{"formula": "NaLa2Al3Hf2O12", "sg": "I41/acd", "xc": "PBEsol, at the ground state's structure", "Ce(III) 5d level depth below E_C (est.) [eV]": 0.47}
{"formula": "cubic LiBa4Lu3H6O6", "sg": "Im-3m", "xc": "r²SCAN+U, at the ground state's structure", "Ce(III) 5d level depth below E_C (est.) [eV]": 0.03}
{"formula": "Sr3SiO5", "sg": "P4/ncc", "xc": "r²SCAN+U, at the ground state's structure", "Ce(III) 5d level depth below E_C (est.) [eV]": 1.38}
{"formula": "monoclinic CaLaAlGeN4", "sg": "P21", "xc": "PBEsol, at the ground state's structure", "Ce(III) 5d level depth below E_C (est.) [eV]": 0.53}
{"formula": "monoclinic Li8Sr3Ca3CuP3N12", "sg": "P21", "xc": "r²SCAN+U, at the ground state's structure", "Ce(III) 5d level depth below E_C (est.) [eV]": 0.66}
{"formula": "orthorhombic Sr2LaAlO5", "sg": "Fmmm", "xc": "r²SCAN+U, at the ground state's structure", "Ce(III) 5d level depth below E_C (est.) [eV]": 0.50}
{"formula": "tetragonal ordered Sr0.25Ca0.75Lu2O4", "sg": "P-4m2", "xc": "r²SCAN+U, at the ground state's structure", "Ce(III) 5d level depth below E_C (est.) [eV]": 0.04}
{"formula": "tetragonal CaYAlO4 (CALYO)", "sg": "I4mm", "xc": "r²SCAN+U, at the ground state's structure", "Ce(III) 5d level depth below E_C (est.) [eV]": 0.02}